DFT results

[r²SCAN] Ag4Y5Ca (P4/mmm, tetragonal): volume of the unit cell (Z = 1) = 267.1 Å³
[MACE-MPA-0 (machine-learned potential)] Ni3PdTi2HfSb4 (Pm, monoclinic): conventional cell volume (Z = 1) = 205.4 Å³
[r²SCAN] CdZnSn4Pb2Te8 (Fmmm, orthorhombic): unit cell volume = 2003 Å³, number of atoms in the cell = 64, volume per atom = 31.30 Å³
[LDA] HgZnSSe (R3m, rhombohedral): volume of the conventional unit cell (hexagonal axes) = 278.2 Å³, number of formula units Z = 3
[r2SCANh] RbAuPo (P63/mmc): cell volume V (6 atoms) = 217.0 Å³, volume per atom = 36.17 Å³
[PBEsol] Al3CuRh2 (P4/mmm, tetragonal): conventional cell volume = 78.36 Å³, number of formula units Z = 1
[r²SCAN] ZnSnMg2O4 (P2/m, monoclinic): conventional cell volume (8 atoms) = 91.18 Å³
[PBEsol] Ag2GeO3 (Pmmn): unit-cell volume = 162.0 Å³, number of formula units Z = 2, volume per atom = 13.50 Å³
[PET-OMat-S (machine-learned potential)] RhIn3 (P42/mnm): unit cell volume (16 atoms) = 367.8 Å³, volume per atom = 22.98 Å³
[HSE06] ordered Sr0.5Ca0.5O (R-3m, rhombohedral): volume of the unit cell (hexagonal axes, 12 atoms) = 185.0 Å³
[r2SCAN+rVV10] Na5C2N7 (I4/mmm, tetragonal): conventional cell volume (Z = 2) = 360.4 Å³, volume per atom = 12.87 Å³
[PBEsol] FeCo2Al3 (I4/mmm): unit cell volume = 271.1 Å³, number of formula units Z = 4, volume per atom = 11.30 Å³
[SevenNet-l3i5+D3(BJ) (machine-learned potential)] ScInN2 (P4/mmm): volume of the unit cell = 47.98 Å³, number of atoms in the cell = 4, volume per atom = 12.00 Å³
[r2SCAN+rVV10] ZnHg5Se2Te4 (P3m1, trigonal): volume of the conventional unit cell = 380.1 Å³, number of formula units Z = 1
[SevenNet-l3i5 (machine-learned potential)] GaInSb2 (R-3m, rhombohedral): cell volume (hexagonal axes) = 321.7 Å³, number of formula units Z = 3
[r²SCAN] Ga3Cs3Te2S4 (C2/c, monoclinic): unit-cell volume = 1705 Å³, number of formula units Z = 4, volume per atom = 35.52 Å³